Calculated properties

Ni3Mn (P63/mmc, hexagonal) was studied in DFT (PBEsol), where its shear modulus equals 97 GPa and its Young's modulus equals 250 GPa.
NiSiP2 (P-4m2, tetragonal) was studied in GAM (remark: without LO-TO splitting), where its highest zone-center phonon frequency equals 533 cm⁻¹.
Within r2SCAN meta-GGA, Ru19Zr5P12 (P-62m, hexagonal) is found to have a shear modulus of 93 GPa and a Young's modulus of 249 GPa.
Within r2SCAN meta-GGA, Ga2Y3Ge2 (C2/m, monoclinic) is found to have an elastic constant (C46) of 0.2 GPa.